r²SCAN+rVV10 predicts that Dy(OH)2Br [P21/m] has a hole density of states mass of 2.3 m_e, an effective density of valence states at 300 K of 9e+19 per cm³ and a distance to the next valence band of 0.08 eV.
r²SCAN+rVV10 gives MgSc2Te4 [C2/m] a density of 5.16 g/cm³ and a cohesive energy of 4.22 eV/atom.
DFT-HSE06 gives ZnCu$_{2}$SiTe$_{2}$S$_{2}$ [Fmm2, No. 42] (temperature: 300) a lattice thermal conductivity in its best direction at 300 K by the Boltzmann equation in HSE06 of 4.83 W/(m K), a mean lattice thermal conductivity with one isotope of each element at 300 K by the Boltzmann equation in HSE06 of 4.27 W/(m K), a share of the heat-carrying phonons' scattering that is by four-phonon collisions at 300 K by the Boltzmann equation in HSE06 of 15.4 %, a free path beyond which half of the heat is carried at 300 K by the Boltzmann equation in HSE06 of 88.1 nm, a lattice thermal conductivity along a at 300 K by the Boltzmann equation in HSE06 of 4.13 W/(m K) and a lattice thermal conductivity along b at 300 K by the Boltzmann equation in HSE06 of 4.83 W/(m K).
DFT-r2SCAN predicts that Li5CuO4 [C2/m] has a lattice constant a of 4.612 Å, a lattice constant b of 9.124 Å, a lattice constant c of 4.604 Å, a density of 2.881 g/cm³, a mean distance to the nearest neighbour of 1.889 Å and a β of the conventional cell of 105.1 °.
r²SCAN+U predicts that ScCo$_{3}$Sr$_{6}$O$_{12}$ [P1, No. 1] has an energy above hull of 1 meV/atom and a density of 5.52 g/cm³.
DFT-PBEsol gives Ba3SiO5 [P-43m] an energy of formation of -2.94 eV/atom.
r²SCAN+rVV10 predicts that amorphous Si$_{0.84}$Al$_{0.16}$O$_{1.92}$ (remark: a learned potential made the glass; this method failed its lab check; its conductivities tend to be low) has a Allen-Feldman thermal conductivity at 300 K of 0.938 W/(m K) and a thermal diffusivity at 300 K of 0.546 mm²/s.
DFT-PBEsol predicts that Mg$_{3}$SrBaO$_{5}$ [Imm2, No. 44] has a hole mass (harmonic mean over directions) of 0.792 m_e and a highest zone-centre vibration of the computed cell of 605.3 cm⁻¹.